At the HSE06+D3(BJ) level, As2Sb2SeSTe4 (P2/m) (remark: without LO-TO splitting) shows a highest zone-center phonon frequency of 227 cm⁻¹.